First-principles data

Within DFT (r2SCAN), Cs3Au3Tl [C2/m] is found to have a nearest neighbours (Au–Au) of 2.81 Å, a nearest neighbours (Au–Tl) of 2.92 Å and a nearest neighbours (Cs–Au) of 3.57 Å. Within hybrid DFT (HSE06), triclinic Y4AlGa3O12 [P-1] is found to have a highest zone-centre vibration of the computed cell of 698.9 cm⁻¹ and an energy of mixing from YGaO3 and YAlO3 in the Pnma structure of 3.987 meV/atom. Within r2SCAN+SOC, trigonal MnCo2 [P-3m1] is found to have an orbital moments (spins along c, Co) of 0.073 μB and an orbital moments (spins along a, Co) of 0.069 μB. Within PET-OMAD-S (machine-learned potential), monoclinic In2SeS [P2/m] is found to have a bulk modulus of 30 GPa. Within DFT (r2SCAN), monoclinic Pd3AgAu [C2/m] is found to have a formation energy of -0.07 eV per atom. Conduction-band electrons in rhombohedral TiNb3O6 [R-3] was studied in r2SCAN+U+SOC (remark: The undoped crystal's own electrons and holes change the coefficient by 10 μV/K or more up to 10¹⁸ per cm³ at 600 K and up to 10²⁰ at 900 K, and the second set's often at heavier doping and lower temperature too. Those values, of which some even have their sign reversed, hang on the gap, and on giving electrons and holes the same relaxation time. HSE06 gives these bands a gap of 1.36 eV), where its Seebeck coefficient at 600 K (doping 1e+18 per cm³) equals -368 μV/K, its Seebeck coefficient at 600 K (doping 1e+19 per cm³) equals -558 μV/K, its Seebeck coefficient at 600 K (doping 1e+20 per cm³) equals -367 μV/K and its Seebeck coefficient at 600 K (doping 1e+21 per cm³) equals -166 μV/K. Within r2SCAN+rVV10, fluorite-type CoSi2 [Fm-3m] is found to have a formation energy of -0.42 eV per atom. Measurements on it find a formation enthalpy of -24.6 kcal/mol (298 K). trigonal CsPuVI6 [P312] was studied in r2SCAN+U+rVV10, where its distance to the next valence band of its spin equals 0.09 eV and its distance to the valence top of the other spin equals 0.99 eV. hexagonal PtNi5 [P-6m2] was studied in revTPSS, where its net magnetic moment equals 0.61 μB per atom. Within DFT (r2SCAN), CrRuIr2 [P4/mmm] is found to have an electrons per atom (filled shells, Cr 3d) of 5.0, a band centre from the Fermi level (filled shells, Cr 3d) of -2.30 eV, an electrons per atom (filled shells, Ru 4d) of 7.2, a band centre from the Fermi level (filled shells, Ru 4d) of -3.12 eV, an electrons per atom (filled shells, Ir 5d) of 7.8 and a band centre from the Fermi level (filled shells, Ir 5d) of -3.62 eV. Within DFT (r2SCAN), ScPdIn2 [I4/mmm] is found to have a shear modulus of 28.3 GPa, a Young's modulus of 76.3 GPa, a Poisson ratio of 0.35, a density of 7.83 g/cm³, a hydrostatic bulk modulus of 83.8 GPa and a universal anisotropy index of 1.1. orthorhombic Ti3BO(010) [Cmcm] was studied in DFT (r2SCAN), where its surface energy equals 1.61 J/m².